Computed values

C10H6Br2AgI4N2 [P-1] was studied in r2SCAN+D3(BJ), where its longest distance from N to its first shell of neighbours equals 1.338 Å.